Calculated properties

Sc3Al3PNO6 (space group Cm) by hybrid DFT (HSE06) (remark: doubtful: it includes the strain energy of another functional's geometry) -> alloy formation enthalpy from the C2/m parent compounds Sc3Al3N2O6 and Sc3Al3P2O6 24.67 meV/atom